Computed values

- Cm AlGa3N4(010) [wurtzite (11-20)] on Pmc21 AlGaN2(100) [wurtzite (11-20)]: r2SCAN+rVV10 interface separation energy 5.02 J m-2, shortest interatomic distance across the interface 1.88 Å, interfacial dipole 0.240 eV
- kesterite Cu2ZnGeTe4(001)/orthorhombic Sb2Se3(100) junction: r2SCAN+rVV10 interface separation energy 0.26 J m-2, shortest interatomic distance across the interface 2.42 Å
- bcc Nb(110)/perovskite YScO3(001) junction: r2SCAN+rVV10 (remark: this method failed a lab check: work of separation) interface separation energy 2.25 J m-2
- rhombohedral Ge4As2Te7(0001)/rhombohedral ZnGeO3(0001) junction: r2SCAN+rVV10 interface separation energy 0.52 J m-2, shortest interatomic distance across the interface 2.77 Å
- hexagonal ZnS(10-10) [4H polytype]/orthorhombic K2Se3(110) junction: r2SCAN+rVV10 interface separation energy 0.33 J m-2, shortest interatomic distance across the interface 2.45 Å, interfacial dipole 0.99 eV
- tetragonal Cu2WS4(001)/tetragonal WO3(001) junction: r2SCAN+rVV10 interface separation energy 0.256 J m-2, shortest interatomic distance across the interface 3.04 Å, interfacial dipole -0.460 eV
- orthorhombic SnS(100)/trigonal CaZn2P2(0001) junction: r2SCAN+rVV10 interface separation energy 0.497 J m-2, shortest interatomic distance across the interface 2.58 Å, interfacial dipole -0.631 eV
- cubic NaCl(100)/trigonal CaZn2As2(10-11) junction: r2SCAN+rVV10 interface separation energy 0.410 J m-2, shortest interatomic distance across the interface 2.66 Å, interfacial dipole -1.03 eV
- rhombohedral Ga7Te10(01-12)/zinc-blende ZnTe(110) junction: r2SCAN+rVV10 interface separation energy 0.310 J m-2, shortest interatomic distance across the interface 2.62 Å, interfacial dipole 0.524 eV
- rhombohedral Ni3S2(10-11)/hexagonal Pt2B(0001) junction: r2SCAN+rVV10 interface separation energy 2.20 J m-2, shortest interatomic distance across the interface 2.31 Å, contact potential -0.72 eV
- layered LiNbO2(0001)/tetragonal CuInSe2(103) junction: r2SCAN+rVV10 interface separation energy 0.772 J m-2, shortest interatomic distance across the interface 2.49 Å, interfacial dipole -3.80 eV
- F-43m InAs(110) on P2/c ScNbO4(110), fit 2: r2SCAN+rVV10 interface separation energy 0.458 J m-2, shortest interatomic distance across the interface 2.21 Å, interfacial dipole 0.304 eV
- I4/mmm K2MgH4(001) on P63/mmc WSe2(0001): r2SCAN+rVV10 interface separation energy 0.28 J m-2, shortest interatomic distance across the interface 3.45 Å, interfacial dipole -0.54 eV
- orthorhombic SrSn(010)/cubic SrMg(111) junction: r2SCAN+rVV10 interface separation energy 0.83 J m-2, shortest interatomic distance across the interface 2.92 Å, contact potential -0.98 eV
- hexagonal TaB2(0001)/hexagonal AlN(0001)A junction: r2SCAN+rVV10 (remark: this method failed a lab check: work of separation) interface separation energy 4.40 J m-2
- cubic KBr(100)/tetragonal ThOTe(001) junction: r2SCAN+rVV10 interface separation energy 0.188 J m-2, shortest interatomic distance across the interface 3.70 Å, interfacial dipole -0.224 eV